Simulation summary

r2SCAN+rVV10 gives the (0001) surface of InSbS2 [R-3m] (ending in Sb over S) a work function of 3.20 eV.
r2SCAN with HSE06 band edges predicts that Ir on CdS(0001) (remark: this method failed a lab check: a barrier's change between two contacts on one III–V crystal; this method failed a lab check: a barrier's change between two nitrides or other such compounds on Si or Ge) has an n-type Schottky barrier of -0.62 eV and a p-type Schottky barrier of 2.78 eV.
vdW-DF-cx gives Ba4CoCuAg2N2 [I4/mmm] (remark: doubtful: it includes the strain energy of another functional's geometry) a formation enthalpy of -0.45 eV per atom.
r²SCAN predicts that Sc4Ir7Ge6 [Im-3m] has a highest phonon frequency ω_max of 288 cm^-1, a mean vibrational frequency of 169 cm^-1, a Debye temp. (from avg. phonon frequency) of 324 K, a largest phonon DOS gap of 0 cm^-1, an energy of zero-point lattice vibrations of 31.4 meV atom⁻¹ and a specific heat at constant volume at 298 K of 0.203 kJ/(kg K).
HSEsol predicts that orthorhombic PbCdUO6 [Cmmm] has a calculated minimum direct band gap of 1.80 eV, a mass density of 8.72 g/cm^3 and an E_hull (compound itself excluded from the hull) of 34 meV atom⁻¹.
HSE06, as a correction to r2SCAN+rVV10 gives the (001) face of triclinic Sr4Zr3TiO12 [P-1] (against: InP) (remark: from the mean of two faces 1.9 eV apart; about 1.5 eV more on a face of like energy) a surface ionization energy I from DFT-HSE06 of 5.77 eV and a surface electron affinity χ calculated with HSE06 of 1.50 eV.
r2SCAN+rVV10 with HSE06 band edges predicts that trigonal Te (10-10) on a rhombohedral RbErS2 (10-14) substrate (remark: 4f levels left out) has a valence-band offset (Te minus RbErS2) of 1.14 eV and a conduction-band offset (Te minus RbErS2) of -1.61 eV.
r2SCAN+U gives tetragonal Mg4VO5 [I4/m] (at 600 K) a 50% thermal conductivity accumulation frequency of 142 cm^-1 and a 90% thermal conductivity accumulation frequency of 331 cm^-1.
r2SCAN+rVV10 predicts that monoclinic HgMnGa4Se8 [C2] has an average Bader charge of Hg of 0.41 e, an average Bader charge of Mn of 1.13 e, an average Bader charge of Ga of 1.07 e and an average Bader charge of Se of -0.73 e.
r2SCAN+rVV10 predicts that face-centered cubic Al (100) deposited on cubic MgTe2 (100) has a d_min (film–substrate) of 2.57 Å and an interface dipole potential step ΔV of -0.812 eV.
DD-RSH-CAM predicts that a S atom occupying an O lattice site in xenotime erbium phosphate (remark: further charges may be stable; 4f levels left out) has a (+4/+2) CTL above the VBM of 1.37 eV, a (+4/+2) CTL below the CBM of 8.75 eV, a (+2/0) CTL above the VBM of 2.94 eV, a (+2/0) CTL below the CBM of 7.17 eV, a (0/-2) CTL above the VBM of 7.84 eV and a (0/-2) CTL below the CBM of 2.27 eV.
r²SCAN gives cubic CsK4Ag3F12 [Im-3] a calculated band gap Eg of 0.00 eV.